Q: What does r2SCAN meta-GGA give for Fe₂Ge₂Nd in I4/mmm, tetragonal?
A: The μ_Fe (excl. 4f moments) is 2.82 μB and the μ_Ge (excl. 4f moments) is -0.06 μB.